First-principles data

r²SCAN predicts that BaRh5Si3 (space group #63) has a PDOS(E_F) of barium 5d orbitals per eV per atom of Ba of 0.51, a PDOS(E_F) of rhodium 4d orbitals per eV per atom of Rh of 0.99 and a PDOS(E_F) of silicon 3p orbitals per eV per atom of Si of 0.40. r²SCAN gives VCoPd6 (space group P4/mmm) a PDOS(E_F) of vanadium 3d orbitals per eV per atom of V of 1.33, a PDOS(E_F) of cobalt 3d orbitals per eV per atom of Co of 1.28 and a PDOS(E_F) of palladium 4d orbitals per eV per atom of Pd of 0.81. r²SCAN predicts that Mg3ZrCu8 (space group #156) has a PDOS(E_F) of zirconium 4d orbitals per eV per atom of Zr of 1.58 and a PDOS(E_F) of copper 3d orbitals per eV per atom of Cu of 0.14. r²SCAN predicts that Ti3CoZn2 (space group P4/mmm) has a PDOS(E_F) of titanium 3d orbitals per eV per atom of Ti of 0.74, a PDOS(E_F) of cobalt 3d orbitals per eV per atom of Co of 0.29 and a PDOS(E_F) of zinc 3d orbitals per eV per atom of Zn of 0.009. r²SCAN predicts that Sc3Ru3BP2 (space group #189) has a PDOS(E_F) of scandium 3d orbitals per eV per atom of Sc of 0.13, a PDOS(E_F) of ruthenium 4d orbitals per eV per atom of Ru of 0.31, a PDOS(E_F) of boron 2p orbitals per eV per atom of B of 0.052 and a PDOS(E_F) of phosphorus 3p orbitals per eV per atom of P of 0.091. r²SCAN predicts that YSc3Al8 (space group #156) has a PDOS(E_F) of yttrium 4d orbitals per eV per atom of Y of 0.87, a PDOS(E_F) of scandium 3d orbitals per eV per atom of Sc of 1.05 and a PDOS(E_F) of aluminum 3p orbitals per eV per atom of Al of 0.24. r2SCAN+rVV10 gives Ba12Pd5Au (space group #12) a PDOS(E_F) of barium 5d orbitals per eV per atom of Ba of 0.59, a PDOS(E_F) of palladium 4d orbitals per eV per atom of Pd of 0.032 and a PDOS(E_F) of gold 5d orbitals per eV per atom of Au of 0.013. r²SCAN predicts that Sc4GeP2 (space group Cmcm) has a PDOS(E_F) of scandium 3d orbitals per eV per atom of Sc of 0.61, a PDOS(E_F) of germanium 4s orbitals per eV per atom of Ge of 0.003, a PDOS(E_F) of germanium 4p orbitals per eV per atom of Ge of 0.14 and a PDOS(E_F) of phosphorus 3p orbitals per eV per atom of P of 0.047. r²SCAN predicts that PdSiSb (space group P21/c) has a PDOS(E_F) of palladium 4d orbitals per eV per atom of Pd of 0.032, a PDOS(E_F) of silicon 3p orbitals per eV per atom of Si of 0.053, a PDOS(E_F) of antimony 5s orbitals per eV per atom of Sb of 0.009 and a PDOS(E_F) of antimony 5p orbitals per eV per atom of Sb of 0.084. r²SCAN gives Ti10In3Sb3 (space group #189) a PDOS(E_F) of titanium 3d orbitals per eV per atom of Ti of 0.92, a PDOS(E_F) of indium 5s orbitals per eV per atom of In of 0.004, a PDOS(E_F) of indium 5p orbitals per eV per atom of In of 0.078, a PDOS(E_F) of antimony 5s orbitals per eV per atom of Sb of 0.003 and a PDOS(E_F) of antimony 5p orbitals per eV per atom of Sb of 0.050. r²SCAN gives YPd4Sn3 (space group #6) a PDOS(E_F) of yttrium 4d orbitals per eV per atom of Y of 0.45, a PDOS(E_F) of palladium 4d orbitals per eV per atom of Pd of 0.19, a PDOS(E_F) of tin 5s orbitals per eV per atom of Sn of 0.090 and a PDOS(E_F) of tin 5p orbitals per eV per atom of Sn of 0.38. r²SCAN gives Zr2NiGa8 (space group P4/mmm) a PDOS(E_F) of zirconium 4d orbitals per eV per atom of Zr of 0.46, a PDOS(E_F) of nickel 3d orbitals per eV per atom of Ni of 0.33, a PDOS(E_F) of gallium 4s orbitals per eV per atom of Ga of 0.067 and a PDOS(E_F) of gallium 4p orbitals per eV per atom of Ga of 0.17. r²SCAN predicts that Ba2AgAl3 (space group #8) has a PDOS(E_F) of barium 5d orbitals per eV per atom of Ba of 0.74, a PDOS(E_F) of silver 4d orbitals per eV per atom of Ag of 0.070 and a PDOS(E_F) of aluminum 3p orbitals per eV per atom of Al of 0.53. r²SCAN predicts that Pd2PtGa2 (space group Cmc21) has a PDOS(E_F) of palladium 4d orbitals per eV per atom of Pd of 0.23, a PDOS(E_F) of platinum 5d orbitals per eV per atom of Pt of 0.24, a PDOS(E_F) of gallium 4s orbitals per eV per atom of Ga of 0.073 and a PDOS(E_F) of gallium 4p orbitals per eV per atom of Ga of 0.29. r²SCAN gives La3PdSi3 (space group C2/m) a PDOS(E_F) of lanthanum 5d orbitals per eV per atom of La of 0.42, a PDOS(E_F) of lanthanum 4f orbitals per eV per atom of La of 0.040, a PDOS(E_F) of palladium 4d orbitals per eV per atom of Pd of 0.12 and a PDOS(E_F) of silicon 3p orbitals per eV per atom of Si of 0.15. r2SCAN+rVV10 gives Ba2AsTe4 (space group #11) a PDOS(E_F) of barium 5d orbitals per eV per atom of Ba of 0.036, a PDOS(E_F) of arsenic 4s orbitals per eV per atom of As of 0.073, a PDOS(E_F) of arsenic 4p orbitals per eV per atom of As of 0.10, a PDOS(E_F) of tellurium 5s orbitals per eV per atom of Te of 0.006 and a PDOS(E_F) of tellurium 5p orbitals per eV per atom of Te of 0.19. r²SCAN gives La8CoRhIr2 (space group #10) a PDOS(E_F) of lanthanum 5d orbitals per eV per atom of La of 0.75, a PDOS(E_F) of lanthanum 4f orbitals per eV per atom of La of 0.072, a PDOS(E_F) of cobalt 3d orbitals per eV per atom of Co of 0.25, a PDOS(E_F) of rhodium 4d orbitals per eV per atom of Rh of 0.091 and a PDOS(E_F) of iridium 5d orbitals per eV per atom of Ir of 0.11. r²SCAN predicts that Na2AsS2 (space group #12) has a PDOS(E_F) of arsenic 4s orbitals per eV per atom of As of 0.023, a PDOS(E_F) of arsenic 4p orbitals per eV per atom of As of 0.19 and a PDOS(E_F) of sulfur 3p orbitals per eV per atom of S of 0.016. r²SCAN predicts that Rh5Zn4Si (space group P4/mmm) has a PDOS(E_F) of rhodium 4d orbitals per eV per atom of Rh of 0.45, a PDOS(E_F) of zinc 3d orbitals per eV per atom of Zn of 0.016 and a PDOS(E_F) of silicon 3p orbitals per eV per atom of Si of 0.11. r²SCAN gives La4CuZn3 (space group #123) a PDOS(E_F) of lanthanum 5d orbitals per eV per atom of La of 1.44, a PDOS(E_F) of lanthanum 4f orbitals per eV per atom of La of 0.13, a PDOS(E_F) of copper 3d orbitals per eV per atom of Cu of 0.17 and a PDOS(E_F) of zinc 3d orbitals per eV per atom of Zn of 0.020. r²SCAN predicts that CrMnPt6 (space group #123) has a PDOS(E_F) of chromium 3d orbitals per eV per atom of Cr of 2.38, a PDOS(E_F) of manganese 3d orbitals per eV per atom of Mn of 0.22 and a PDOS(E_F) of platinum 5d orbitals per eV per atom of Pt of 0.99. r²SCAN gives Mn3CrSe6 (space group #146) a PDOS(E_F) of manganese 3d orbitals per eV per atom of Mn of 0.19, a PDOS(E_F) of chromium 3d orbitals per eV per atom of Cr of 0.21 and a PDOS(E_F) of selenium 4p orbitals per eV per atom of Se of 0.33. r²SCAN predicts that Ta6Mo5Sn (space group #71) has a PDOS(E_F) of tantalum 5d orbitals per eV per atom of Ta of 0.47, a PDOS(E_F) of molybdenum 4d orbitals per eV per atom of Mo of 0.50, a PDOS(E_F) of tin 5s orbitals per eV per atom of Sn of 0.050 and a PDOS(E_F) of tin 5p orbitals per eV per atom of Sn of 0.26. r²SCAN gives CaSc5In3 (space group P63/mcm) a PDOS(E_F) of calcium 3d orbitals per eV per atom of Ca of 0.19, a PDOS(E_F) of scandium 3d orbitals per eV per atom of Sc of 1.02, a PDOS(E_F) of indium 5s orbitals per eV per atom of In of 0.003 and a PDOS(E_F) of indium 5p orbitals per eV per atom of In of 0.11.